SevenNet-0 (machine-learned potential) run on α-copper indium diselenide finished: cell volume (Z = 4) = 406.9 Å³
DFT (r2SCAN) run on IrPt2Pd (space group P4/mmm) finished: cell volume = 59.67 Å³, number of formula units Z = 1, volume per atom = 14.92 Å³
DFT (r2SCAN) run on Zn2SiTe4 (space group I-42m) finished: cell volume (14 atoms) = 424.2 Å³
DFT-PBEsol run on SbOCl (antimonyl chloride) (space group P4/nmm) finished: cell volume = 105.7 Å³, number of atoms in the cell = 6
r2SCAN+rVV10 run on Zr2Se3Te (space group P3m1) finished: cell volume = 162.2 Å³, number of formula units Z = 1
DFT (LDA) run on BaAl2ZrO6 (space group R32) finished: cell volume (hexagonal axes, Z = 3) = 314.2 Å³
DFT-PBEsol run on HfO2 (space group P42/nmc) finished: cell volume (Z = 2) = 64.95 Å³
PET-OMat-S (machine-learned potential) run on CaCl2 (space group Fm-3m) finished: cell volume = 307.0 Å³, number of atoms in the cell = 12, volume per atom = 25.58 Å³